[r²SCAN+rVV10] Sr3Ga2As4 (C2/c): conventional cell volume (36 atoms) = 960.1 Å³
[r²SCAN+rVV10] CsAlCl4 (Pnma): conventional cell volume = 745.7 Å³, number of atoms in the cell = 24, volume per atom = 31.07 Å³
[r2SCAN meta-GGA] ErCoSi (P4/nmm): conventional cell volume (Z = 2) = 101.8 Å³
[r²SCAN+rVV10] CdSb2S3Br2 (C2/m): conventional cell volume = 846.1 Å³, number of formula units Z = 4, volume per atom = 26.44 Å³